Within r2SCAN, AlB2N3 [Imm2] (-1% biaxial strain in the (010) plane) is found to have a volume of 7.2 Å³/atom.
HfTiFeCo [F-43m, #216] was studied in r2SCAN, where its permittivity at 633 nm (ε1) equals 8.2 and its permittivity at 633 nm (ε2) equals 24.
Within r2SCAN+U and HSE06, Mn3CrO8 [P63mc, #186] is found to have a strongest infrared line of 477 cm-1, a strongest infrared line's intensity of 9138 km/mol, a total infrared intensity of 16221 km/mol and a highest polar longitudinal frequency of 743 cm-1.
Within r2SCAN, YCo2RhB [P4/mmm, #123] is found to have a largest spin moment within a sphere of 1.22 μB and a best other order less best altermagnet of -103 meV per magnetic atom.
Within r2SCAN+rVV10, La6BiAs2P3 [C2/m, #12] is found to have an elastic constant (C46) of -8.9 GPa.
Within r2SCAN shifted to the HSE06 gap, scheelite CsRuO4 is found to have a refractive index at 589 nm (across c) of 1.85 and a refractive index at 589 nm (along c) of 1.90.
HfGe2 on GaAs(001) was studied in r2SCAN with HSE06 band edges (remark: this method failed a lab check: a barrier's change between two contacts on one III–V crystal; this method failed a lab check: a barrier's change between two nitrides or other such compounds on Si or Ge), where its electron barrier equals 0.809 eV and its hole barrier equals 0.417 eV.
MgAuSb [F-43m, #216] was studied in HSE06, intrinsic part, bands filled at 300 K, where its spin Hall conductivity in HSE06 equals 173 ħ/e S/cm and its spin Hall conductivity in HSE06 with the spin along its own flow equals 0 ħ/e S/cm.
Within r2SCAN, InScZnO4 [R3m, #160] ((0001) plane strained biaxially by -2%) (remark: doubtful) is found to have a hole mass (harmonic mean over directions) of 1.615 m_e.
Iridium-193 Mössbauer spectra of La4NiIr3 [Pmm2, #25] was studied in r2SCAN, where its mean isomer shift against Ir metal equals 2.37 mm/s.
Within r2SCAN, a Zn atom occupying an Al site (ZnAl) in a-O60La20Al20 (site-averaged) (remark: the same calculation in HSE06 failed its lab check; a learned potential made the glass) is found to have a transition level above valence band (0/-1) of 0.35 eV.
Iridium-193 Mössbauer spectra of Y3RhIr2ZnSn2 [Amm2, #38] was studied in r2SCAN, where its isomer shift against Ir metal (Ir) equals 1.30 mm/s.
Within r2SCAN, Ca3HgO4 [R-3, #148] is found to have a density of 5.75 g/cm³, an energy above competing phases of 78 meV/atom and a cohesive energy of 4.75 eV/atom.
NbPd4 [I4/m] (-1% biaxial strain in the (001) plane) was studied in PBEsol (remark: without LO-TO splitting), where its highest zone-center phonon equals 206 cm-1.
Sr2CuIn [Amm2, #38] was studied in r2SCAN, where its resistivity times mean free path along worst axis equals 50.4 ×10⁻¹⁶ Ω m².
Experimentally, Si (Fd-3m) has an electronic permittivity of 12 (rounded value). silicon (Si) was studied in revPBE+D3 (remark: D3 may have made this false), where its electronic permittivity equals 12.7.
Ti4CrAu3 [P4/mmm, #123] was studied in r2SCAN, where its nearest neighbours (Ti–Cr) equals 2.61 Å and its nearest neighbours (Ti–Au) equals 2.79 Å.
MgAg5Sb [P4/mmm, #123] was studied in r2SCAN, where its reflectance (450 nm) equals 67 %, its reflectance (550 nm) equals 74 %, its reflectance (633 nm) equals 79 % and its reflectance (650 nm) equals 79 %.
Within r2SCAN, a Fe atom occupying a Si lattice site (FeSi) (site 1 of 2) in beta-B3Si (1 in every 8 substituted) is found to have a computed gap between filled and empty levels of 0.177 eV.
V3CrRu4 [Im-3m, #229] was studied in PBEsol, where its density equals 9.668 g/cm³, its mean distance to the nearest neighbour equals 2.571 Å, its lattice constant a equals 5.937 Å, its mean distance from V to its 8 nearest neighbours equals 2.571 Å and its mean distance from Cr to its 8 nearest neighbours equals 2.571 Å.
Within r2SCAN+rVV10, germanium ditelluride (GeTe2) [I-42d, #122] is found to have a hole mass (in the ab plane) of 0.58 m_e and a hole mass (along c) of 0.32 m_e.
VMnB3 [Cmcm, #63] was studied in r2SCAN, where its nearest neighbours (B–B) equals 1.72 Å, its nearest neighbours (Mn–B) equals 2.13 Å and its nearest neighbours (V–B) equals 2.28 Å.
Ti7Pt8ZnSi8 [F-43m, #216] was studied in r2SCAN, where its shear modulus equals 44 GPa and its Young's modulus equals 122 GPa.
Within r2SCAN, Ho5Si3C(10-12) surface [P63/mcm, #193] is found to have a work function of 3.38 eV.
Sr2Au7Sb [P-4m2, #115] was studied in r2SCAN, where its electrons per atom (filled shells, Au 5d) equals 9.8, its band centre from the Fermi level (filled shells, Au 5d) equals -4.43 eV, its electrons per atom (filled shells, Sb 5s) equals 1.8, its band centre from the Fermi level (filled shells, Sb 5s) equals -9.45 eV, its electrons per atom (filled shells, Sb 5p) equals 3.8 and its band centre from the Fermi level (filled shells, Sb 5p) equals -3.47 eV.
Holes in ZnInAsSe [R3m, #160] was studied in HSE06 with spin–orbit coupling, where its highest power factor over relaxation time (300 K) equals 4.6 ×10¹⁰ W/(m K² s), its highest power factor over relaxation time (600 K) equals 15 ×10¹⁰ W/(m K² s) and its highest power factor over relaxation time (900 K) equals 30 ×10¹⁰ W/(m K² s).
Within r2SCAN, Au3InSb2 [I4/mmm] (remark: metallic, and in good metals electrons carry most of the heat) is found to have a bulk over shear modulus of 4.93, a longitudinal sound speed of 2.98 km/s, a transverse sound speed of 1.19 km/s, a mean sound speed of 1.35 km/s, a Debye temperature of 141 K and a minimum lattice thermal conductivity of 0.37 W/(m K).
ZrNb3Fe8 [P3m1, #156] was studied in PBEsol (remark: the magnetic order is undecided), where its largest atomic moment equals 1.30 μB, its magnetisation equals 0.13 T and its size of the spin polarisation at Fermi level equals 5 %.
Within r2SCAN+rVV10, UHSeBr [R3m, #160] is found to have a nearest neighbours (U–H) of 2.23 Å, a nearest neighbours (U–Se) of 2.84 Å and a nearest neighbours (H–Br) of 2.91 Å.
Within r2SCAN+rVV10, BaSr2Sb2 [P-3m1, #164] (at 600 kelvin) is found to have a lattice thermal conductivity of 0.93 W/(m K), an isotopically pure lattice thermal conductivity of 0.93 W/(m K), a lattice thermal conductivity in 100 nm grains of 0.77 W/(m K), a lattice thermal diffusivity of 0.95 mm²/s, an isochoric heat capacity of 0.98 MJ/(m³ K) and a heat capacity weighted anharmonic linewidth percent of frequency of 4.9.
Within r2SCAN+U, Mn2PaO6 [I4/mmm, #139] is found to have a states at Fermi level with spin-orbit coupling of 0.15 per eV per atom.
A Sb atom occupying a Zn lattice site (SbZn) in copper zinc silicon selenide (Cu2ZnSiSe4) [Pmn21, #31] (1 in every 4 substituted) was studied in r2SCAN+D3(BJ)-ATM, where its net spin moment of the cell equals 1 μB and its largest spin moment on one atom equals 0.334 μB.